Within r2SCAN+rVV10, antifluorite K₂S(110) on a rock-salt MgO(100) substrate is found to have a work per unit area to separate the interface into two free surfaces of 0.36 J/m2, a shortest interatomic distance across the interface of 2.74 Å and a potential step due to the interface dipole of -0.49 eV. fluorite-type NiSi₂(110) on a c-BN(110) substrate was studied in r2SCAN+rVV10 (remark: this method failed a lab check: work of separation), where its work per unit area to separate the interface into two free surfaces equals 0.85 J/m2. Within r2SCAN+rVV10, R-3c AlF3(01-12) on Fm-3m CaO(100) is found to have a work per unit area to separate the interface into two free surfaces of 0.368 J/m2, a shortest interatomic distance across the interface of 2.40 Å and a potential step due to the interface dipole of 0.0230 eV. body-centered tetragonal In(101) on a monoclinic Bi₂O₃(010) substrate was studied in r2SCAN+rVV10 (remark: this method failed a lab check: work of separation), where its work per unit area to separate the interface into two free surfaces equals 0.58 J/m2. cubic MgSe(100) on an orthorhombic Rb₂S₃(010) substrate, coincidence cell 2 was studied in r2SCAN+rVV10, where its work per unit area to separate the interface into two free surfaces equals 0.460 J/m2, its shortest interatomic distance across the interface equals 2.72 Å and its potential step due to the interface dipole equals 2.32 eV. Within r2SCAN+rVV10, P41212 Ti5Si4(001) on F-43m BAs(100) (remark: this method failed a lab check: work of separation) is found to have a work per unit area to separate the interface into two free surfaces of 3.49 J/m2. Within r2SCAN+rVV10, tetragonal NbTe₄(100) on a tetragonal AlInAs₂(100) [zincblende (110)] substrate (remark: this method failed a lab check: work of separation) is found to have a work per unit area to separate the interface into two free surfaces of 0.44 J/m2. bcc Nb(110) on a h-YInO₃(112̄0) substrate was studied in r2SCAN+rVV10 (remark: this method failed a lab check: work of separation), where its work per unit area to separate the interface into two free surfaces equals 2.31 J/m2. Pm-3m K3OI(100) on P63mc GaN(11-20) was studied in r2SCAN+rVV10, where its work per unit area to separate the interface into two free surfaces equals 1.69 J/m2, its shortest interatomic distance across the interface equals 1.91 Å and its potential step due to the interface dipole equals -3.99 eV. Within r2SCAN+rVV10, tetragonal HfO₂(101) on a tetragonal ScVO₄(100) substrate is found to have a work per unit area to separate the interface into two free surfaces of 1.24 J/m2, a shortest interatomic distance across the interface of 2.05 Å and a potential step due to the interface dipole of 0.19 eV. hexagonal BaAgP(0001) on a cubic BaF₂(111) substrate was studied in r2SCAN+rVV10, where its work per unit area to separate the interface into two free surfaces equals 0.376 J/m2, its shortest interatomic distance across the interface equals 2.93 Å and its potential step due to the interface dipole equals 0.728 eV. Within r2SCAN+rVV10, anti-ThCr2Si2-type Gd₂BiO₂(101) on a monoclinic Ni₃Sn₄(201̄) substrate is found to have a work per unit area to separate the interface into two free surfaces of 1.81 J/m2, a shortest interatomic distance across the interface of 2.15 Å and a work function of the film minus that of the substrate of -0.49 eV. orthorhombic SrCaSn(001) on a loellingite FeAs₂(010) substrate was studied in r2SCAN+rVV10, where its work per unit area to separate the interface into two free surfaces equals 1.37 J/m2, its shortest interatomic distance across the interface equals 2.70 Å and its potential step due to the interface dipole equals -2.48 eV. Within r2SCAN+rVV10, hexagonal BaNiO₃(101̄0) on a TiO₂(101) [P4₂/mnm] substrate is found to have a work per unit area to separate the interface into two free surfaces of 0.63 J/m2, a shortest interatomic distance across the interface of 2.35 Å and a potential step due to the interface dipole of -2.37 eV. P-43m Cu3TaTe4(100) on F-43m ZnSe(110) was studied in r2SCAN+rVV10, where its work per unit area to separate the interface into two free surfaces equals 0.42 J/m2, its shortest interatomic distance across the interface equals 2.34 Å and its potential step due to the interface dipole equals 0.36 eV. tetragonal Na₂HgO₂(110) on an orthorhombic Rb₂ZnCl₄(001) substrate was studied in r2SCAN+rVV10, where its work per unit area to separate the interface into two free surfaces equals 0.316 J/m2, its shortest interatomic distance across the interface equals 2.77 Å and its potential step due to the interface dipole equals 0.0398 eV. Within r2SCAN+rVV10, rhombohedral AgInO₂(112̄0) on a monoclinic Ba₂Bi₂O₅(011) substrate is found to have a work per unit area to separate the interface into two free surfaces of 1.21 J/m2, a shortest interatomic distance across the interface of 2.11 Å and a potential step due to the interface dipole of 1.78 eV. Within r2SCAN+rVV10, Im-3m Li(100) on Pm-3m ScRh3(100) is found to have a work per unit area to separate the interface into two free surfaces of 3.01 J/m2, a shortest interatomic distance across the interface of 2.53 Å and a work function of the film minus that of the substrate of -1.84 eV. Within r2SCAN+rVV10, B2 ErMg(100) on a tetragonal AlInAs₂(001) [zincblende (100)] substrate (remark: this method failed a lab check: work of separation) is found to have a work per unit area to separate the interface into two free surfaces of 2.61 J/m2. Within r2SCAN+rVV10, tetragonal Zr₂Si(101) on a hexagonal GaN(101̄0) substrate (remark: this method failed a lab check: work of separation) is found to have a work per unit area to separate the interface into two free surfaces of 2.68 J/m2. orthorhombic MgB₇(010) on a cubic GeTe(110) substrate was studied in r2SCAN+rVV10, where its work per unit area to separate the interface into two free surfaces equals 1.96 J/m2, its shortest interatomic distance across the interface equals 2.07 Å and its potential step due to the interface dipole equals -1.39 eV. F-43m InSb(110) on P-4m2 HgCdTe2(112) [zincblende (110)], fit 3 was studied in r2SCAN+rVV10, where its reversible work per unit area to separate the interface into two free surfaces equals 0.87 J/m2, its shortest interatomic distance across the interface equals 2.72 Å and its interface dipole barrier equals -0.19 eV. tetragonal CuAlS₂(110) on a chalcopyrite CuAlTe₂(110) substrate was studied in r2SCAN+rVV10, where its work per unit area to separate the interface into two free surfaces equals 0.396 J/m2, its shortest interatomic distance across the interface equals 2.27 Å and its potential step due to the interface dipole equals 0.407 eV. Within r2SCAN+rVV10, cubic CoAl₂O₄(100) on a tetragonal BaWO₄(001) substrate is found to have a work per unit area to separate the interface into two free surfaces of 1.98 J/m2, a shortest interatomic distance across the interface of 1.86 Å and a potential step due to the interface dipole of 1.98 eV. Within r2SCAN+rVV10, R-3m Sb(0001) on I-42m Cu2ZnSiTe4(110) (remark: this method failed a lab check: work of separation) is found to have a work per unit area to separate the interface into two free surfaces of 0.373 J/m2. Within r2SCAN+rVV10, orthorhombic Co₂Si(100) on a cubic Ca₃BiN(110) substrate (remark: this method failed a lab check: work of separation) is found to have a work per unit area to separate the interface into two free surfaces of 2.15 J/m2. Within r2SCAN+rVV10, P63/mmc Ru(10-10) on Fm-3m Cu(111) is found to have a work per unit area to separate the interface into two free surfaces of 3.90 J/m2, a shortest interatomic distance across the interface of 2.39 Å and a work function of the film minus that of the substrate of -0.0969 eV. Within r2SCAN+rVV10, cubic ScAs(100) on a rock-salt TbAs(100) substrate is found to have a work per unit area to separate the interface into two free surfaces of 0.66 J/m2, a shortest interatomic distance across the interface of 2.93 Å and a work function of the film minus that of the substrate of 0.37 eV. B2 HoRh(110) on a monoclinic Ga₄GeO₈(201) substrate was studied in r2SCAN+rVV10 (remark: this method failed a lab check: work of separation), where its work per unit area to separate the interface into two free surfaces equals 2.57 J/m2. tetragonal TeO₂(110) on a monoclinic LaVO₄(001) substrate was studied in r2SCAN+rVV10, where its work per unit area to separate the interface into two free surfaces equals 0.67 J/m2, its shortest interatomic distance across the interface equals 2.37 Å and its potential step due to the interface dipole equals -0.87 eV. Within r2SCAN+rVV10, cubic PbTe(100) on an orthorhombic Ba₂ZnBi₂(010) substrate is found to have a work per unit area to separate the interface into two free surfaces of 0.61 J/m2 and a shortest interatomic distance across the interface of 3.29 Å. Within r2SCAN+rVV10, P-3m1 Ge2As2Te5(0001) on Fm-3m SrF2(111) is found to have a work per unit area to separate the interface into two free surfaces of 0.27 J/m2, a shortest interatomic distance across the interface of 3.67 Å and a potential step due to the interface dipole of -0.06 eV.